formula	method	computed band gap [eV]
ethylene glycol (C₂H₆O₂)	HSE06	7.44